trigonal Dy2GeBr2 [P-3m1] | r2SCAN+rVV10 (remark: 4f moments left out) | magnetic moment 0.00 μB per formula unit
orthorhombic LiEuPSe4 [Ama2] | optB88-vdW (remark: in its own antiferromagnetic order) | magnetic moment 0.00 μB per formula unit
Sr3PuO6 [R-3] | r2SCAN | magnetic moment 2.0 μB per formula unit
tetragonal TiSnO3 [P4mm] | r2SCAN+rVV10 | magnetic moment 0.00 μB per formula unit
cubic Os2VGa [Fm-3m] | r2SCAN | magnetic moment 0.00 μB per formula unit
orthorhombic MgTi4N5 [Immm] | r2SCAN | magnetic moment 0.00 μB per formula unit
NaLaFeO4 [P4/nmm] | r2SCAN+U+rVV10 (remark: the magnetic order is undecided) | magnetic moment 4.00 μB per formula unit
tetragonal Ni2Ir3Ga3 [P4/mmm] | r2SCAN | magnetic moment 0.00 μB per formula unit
HfVO4 [P21] | r2SCAN (remark: another spin order may be lower) | magnetic moment 1.00 μB per formula unit
rutile CrO2 | BEEF-vdW (remark: not the ground state) | magnetic moment 0.00 μB per formula unit
SiN2 [Pa-3] | r2SCAN | magnetic moment 0.00 μB per formula unit
tetragonal CaCo2Si2 [I4/mmm] | PBEsol | magnetic moment 0.00 μB per formula unit